DFT results

FeSe in P63/mmc, #194 by GGA-PBEsol → total magnetic moment per atom 0.83 μ_B/atom